Within r2SCAN, Ba2SbO2Se2 [I4/mmm] is found to have a permittivity at 633 nm (ε1) of 7.4 and a permittivity at 633 nm (ε2) of 1.6.

CdGaLiZn2 [I-4m2, No. 119] was studied in r2SCAN+SOC, where its energy of formation equals 0.02 eV/atom.

RhRu5Ta6 [C2/m, No. 12] was studied in r2SCAN, where its mean Bader charge (Ta) equals 1.16 e, its mean Bader charge (Ru) equals -1.16 e and its mean Bader charge (Rh) equals -1.19 e.

MgSe2Te3Zn4 [R3m, No. 160] (uniaxially strained by -2% along [1-100]) was studied in HSE06, where its calculated band gap equals 1.49 eV.

Within r2SCAN, C3Sr2 [Fdd2, No. 43] is found to have an energy above hull of 22 meV/atom, a cohesive energy of 5.44 eV/atom and a density of 3.72 g/cm³.

MnAgZn6 [P4/mmm] was studied in r2SCAN, where its width of hyperbolic range equals 0.00 eV and its mean interband ε2 from 800 to 2500 nm equals 31.

Fe on the Co site in Co2La [Fd-3m, No. 227] (1 out of 16) was studied in SevenNet-l3i5 (machine-learned potential), where its substitution energy equals 0.06 eV.

C6H8Cl2CuN4 [P-1, No. 2] was studied in r2SCAN+rVV10, where its calculated least direct gap equals 1.51 eV.

Within r2SCAN, HfMn2Pd8 [C2/m, No. 12] is found to have a net moment of 0.00 μB/atom.

Within r2SCAN with spin–orbit coupling, AlBa2O5Y [P21/c, No. 14] is found to have a valence spin splitting of 0.00 meV, a valence spin splitting coefficient α of 0.00 eV Å, a conduction spin splitting of 0.00 meV and a conduction spin splitting coefficient α of 0.00 eV Å.

Within r2SCAN, Al2GeO6Sr [C2/c, No. 15] (at a temperature of 300 K) is found to have a median free path (heat carriers) of 7.9 nm, a median speed (heat carriers) of 2.7 km/s and a median lifetime (heat carriers) of 3.6 ps.

A H interstitial defect in tetragonal lanthanum oxyfluoride was studied in HSE06, where its transition level above valence band (+1/-1) equals 3.56 eV and its transition level below conduction band (+1/-1) equals 2.80 eV.

Li4S4Zr [C2/m, No. 12] was studied in r2SCAN, where its mean Bader charge (Li) equals 0.89 e, its mean Bader charge (Zr) equals 2.22 e and its mean Bader charge (S) equals -1.45 e.

Within HSE06 with spin–orbit coupling, conduction-band electrons in BWO [Aea2, No. 41] is found to have a highest power factor over relaxation time (300 K) of 6.5 ×10¹⁰ W/(m K² s), a highest power factor over relaxation time (600 K) of 15 ×10¹⁰ W/(m K² s) and a highest power factor over relaxation time (900 K) of 23 ×10¹⁰ W/(m K² s).

F on the O site in brannerite-type magnesium metavanadate (most favourable growth environment for this defect, position 4i, (x, y, z) = (0.35, 0, 0.89)) was studied in r2SCAN with HSE06 band edges, where its formation energy with Fermi level in mid gap equals -0.03 eV.

Within r2SCAN, Ta4Nb3Au [Pmmm] is found to have a resistivity times mean free path along worst axis of 12.9 ×10⁻¹⁶ Ω m².

BiAlSe [P21/m] was studied in r2SCAN shifted to the HSE06 gap with spin–orbit coupling, where its calculated onset above band gap equals 0.14 eV, its onset of direct absorption at 10 per μm equals 1.85 eV, its direct absorption at 589 nm equals 18 per μm and its efficiency of an ideal solar cell 0.5 μm thick by direct absorption equals 12.9 %.

Within r2SCAN, InSc6Zr3 [P21/m, No. 11] is found to have a nearest neighbours (Sc–Zr) of 2.87 Å, a nearest neighbours (Sc–In) of 3.04 Å and a nearest neighbours (Sc–Sc) of 3.13 Å.

Within r2SCAN with spin–orbit coupling, conduction-band electrons in BiFMgSr [P4/nmm, No. 129] (remark: The undoped crystal's own electrons and holes change the coefficient by 10 μV/K or more up to 10¹⁸ per cm³ at 900 K, and the second set's often at heavier doping and lower temperature too. Those values hang on the gap, and on giving electrons and holes the same relaxation time. r2SCAN usually makes a gap too narrow. HSE06 gives these bands a gap of 0.78 eV) is found to have a Seebeck coefficient at 900 K (doping 1e+18 per cm³) of -386 μV/K, a Seebeck coefficient at 900 K (doping 1e+19 per cm³) of -384 μV/K, a Seebeck coefficient at 900 K (doping 1e+20 per cm³) of -219 μV/K and a Seebeck coefficient at 900 K (doping 1e+21 per cm³) of -94 μV/K.

ordered GaAs0.25Sb0.75 [I-42m, No. 121] was studied in PBEsol, where its lowest optical phonon at the zone centre (negative if imaginary) equals 55.22 cm⁻¹.

Within r2SCAN+rVV10, C17H16N4O2 [P-1, No. 2] is found to have a mean electron mass of 2.20 m_e.

CsNaS [R-3m, No. 166] was studied in r2SCAN (remark: doubtful), where its hole mass (harmonic mean over directions) equals 4.314 m_e.

Within r2SCAN, the neutral Sc vacancy in Al3RuSc2 [P63/mmc, No. 194] (under scandium-rich conditions) is found to have a defect formation energy of 2.99 eV.

Ta5S8 [P63/mmc] was studied in r2SCAN, where its rms displacement at 298 K (Ta, c) equals 0.059 Å, its rms displacement at 298 K (Ta, perpendicular to c) equals 0.059 Å, its rms displacement at 298 K (S, c) equals 0.069 Å and its rms displacement at 298 K (S, perpendicular to c) equals 0.068 Å.